Compound  Symmetry  Functional  Remark  Result
SnCN2H5Br3  Amm2, #38  PET-OMat-S (machine-learned potential)  doubtful: it relaxed to a cell whose proportions differ from the given one's by over 8%  unit cell volume 447.2 Å³; number of formula units Z 2
Ca4I5Cl3  Cm  HSE06+D3(BJ)  -  unit cell volume 825.0 Å³; number of atoms in the cell 24
SrCa3Se8  P2, #3  OFR2  -  unit cell volume 309.6 Å³; number of formula units Z 1
CsLuMo2O8  P-3m1, #164  r²SCAN  -  unit cell volume (Z = 1) 250.3 Å³
C8H7Cl4N2O2  P21/m  rVV10  -  unit cell volume (46 atoms) 539.4 Å³
LaTiTaO6  P-31c, #163  r²SCAN  -  unit cell volume 243.9 Å³; number of formula units Z 2
Cs8Mg4SbAs3I4  P1, #1  PET-OMAD-S (machine-learned potential)  -  unit cell volume 855.3 Å³; number of formula units Z 1
CuCrS2  R3m, #160  GGA-PBEsol  -  unit cell volume (hexagonal axes) 189.1 Å³; number of formula units Z 3
ordered Mg0.25Hg0.375Zn0.375S  P3m1, #156  GGA-PBE  -  unit cell volume 373.9 Å³; number of atoms in the cell 16; volume per atom 23.37 Å³
RbSc3O5  C2/m, #12  r2SCAN+rVV10  -  unit cell volume 501.1 Å³; number of formula units Z 4
tetragonal double perovskite Sr2CdWO6  -  PET-OMat-S (machine-learned potential)  -  unit cell volume 284.9 Å³; number of atoms in the cell 20
VNiSb  P6_3/mmc, #194  r²SCAN  -  unit cell volume (6 atoms) 91.26 Å³
Mg2SnTiO6  P4/mmm, #123  revTPSS  -  unit cell volume (Z = 1) 121.0 Å³
Sr2CePtO6  C2/m, #12  r²SCAN  -  unit cell volume 283.0 Å³; number of formula units Z 2; volume per atom 14.15 Å³
BiTaO4  C2/c, #15  MACE-MPA-0 (machine-learned potential)  -  unit cell volume 322.8 Å³; number of atoms in the cell 24
MgBr2  I-42d  GAM  -  unit cell volume 426.3 Å³; number of atoms in the cell 12